* trigonal RbCdBiI6 (space group P312): DFT-PBEsol conventional cell volume 415.4 Å³, number of formula units Z 1
* Hf2RuAu6 (space group C2/m): PET-OMat-S (machine-learned potential) conventional cell volume (Z = 2) 321.7 Å³